First-principles data

Crystal & Space group & Method & Heat of formation [eV atom⁻¹] \\
\hline
CsP$_{3}$O$_{8}$ & No. 147 & r²SCAN+rVV10 & -2.31 \\
Al$_{4}$PAs$_{2}$Sb & No. 111 & DFT (r2SCAN) & -0.53 \\